Simulation summary

Calculations on GeC$_2$O$_6$ (space group C222) with PBEsol yield a cell volume V (Z = 2) of 188.9 Å³.
With PBEsol, we obtain for Ga$_2$Cu$_3$ScO$_6$ (space group P$\bar{3}$m1) a unit cell volume of 137.4 Å³ and a number of formula units Z of 1.
With AM05, we obtain for α-VNaO$_3$ (space group C2/c) a unit cell volume of 586.0 Å³, a number of formula units Z of 8 and a volume per atom of 14.65 Å³.
Calculations on Mn4HgGaC2 (space group P-6m2) with PBEsol yield a unit cell volume of 91.74 Å³ and a number of atoms in the cell of 8.
Calculations on Sn$_2$NbBa$_3$O$_9$ (space group P$\bar{3}$m1) with r2SCAN yield a volume of the unit cell (Z = 1) of 219.7 Å³.
Calculations on Ti$_2$Ni$_3$Co$_3$Nb$_4$ (space group Pm) with PBEsol yield a volume of the unit cell of 159.9 Å³ and a number of atoms in the cell of 12.
Calculations on L12 Co$_3$Ta (space group Pm$\bar{3}$m) with PBEsol yield a conventional cell volume of 46.24 Å³ and a number of formula units Z of 1.
With r2SCAN, we obtain for Ni$_3$La$_2$ (space group Immm) a cell volume V of 189.8 Å³, a number of formula units Z of 2 and a volume per atom of 18.98 Å³.
With r2SCAN+rVV10, we obtain for Sc$_2$Te$_3$ (space group Immm) a volume of the conventional unit cell (10 atoms) of 299.9 Å³.
With r2SCAN, we obtain for Ra$_2$Si$_5$N$_8$ (space group Pmn2$_1$) a conventional cell volume of 387.6 Å³ and a number of atoms in the cell of 30.
With r2SCAN, we obtain for Tl$_2$CO$_3$·H$_2$O (space group Cm) a unit cell volume (18 atoms) of 265.0 Å³ and a volume per atom of 14.72 Å³.
With PBEsol, we obtain for rock-salt BaSe (space group Fm-3m) a cell volume V of 281.0 Å³ and a number of formula units Z of 4.
Calculations on MoWGe$_2$Si$_2$ (space group P4mm) with r2SCAN yield a unit cell volume of 85.32 Å³ and a number of formula units Z of 1.
With SevenNet-l3i5+D3(BJ) (machine-learned potential), we obtain for ordered Ge$_{0.25}$Si$_{0.75}$O$_2$ (space group P2/m) a volume of the unit cell of 99.07 Å³, a number of atoms in the cell of 12 and a volume per atom of 8.256 Å³.
With LDA, we obtain for Ti$_2$N$_2$O (space group I4/mmm) a volume of the conventional unit cell (10 atoms) of 137.1 Å³ and a volume per atom of 13.71 Å³.
Calculations on W$_2$BiSe$_4$Br$_3$ (space group P312) with r2SCAN yield a unit cell volume (20 atoms) of 560.2 Å³ and a volume per atom of 28.01 Å³.
Calculations on AlLi$_2$F$_6$ (space group P$\bar{3}$m1) with HSE06 yield a unit cell volume (Z = 1) of 168.0 Å³.
With r2SCAN, we obtain for Ni$_2$Pd$_2$GeSi (space group P4mm) a conventional cell volume of 78.20 Å³ and a number of formula units Z of 1.
With r2SCAN, we obtain for Cd$_2$PCl (space group P3m1) a conventional cell volume of 112.5 Å³, a number of formula units Z of 1 and a volume per atom of 28.13 Å³.
With PBEsol, we obtain for Sn$_6$Ag$_5$Au (space group P$\bar{3}$m1) a unit cell volume (Z = 1) of 268.8 Å³.
Calculations on rock-salt TiC with PBE yield a cell volume (Z = 4) of 81.40 Å³.
With r2SCAN+rVV10, we obtain for Ta$_2$AgF$_{12}$ (space group P$\bar{1}$) a volume of the conventional unit cell of 208.8 Å³ and a number of formula units Z of 1.
With MACE-MPA-0+D3(BJ) (machine-learned potential), we obtain for alpha-La$_2$S$_3$ a unit cell volume (Z = 4) of 485.0 Å³ and a volume per atom of 24.25 Å³.
With r2SCAN, we obtain for AuScS$_2$ (space group P3m1) a cell volume V (Z = 1) of 82.64 Å³ and a volume per atom of 20.66 Å³.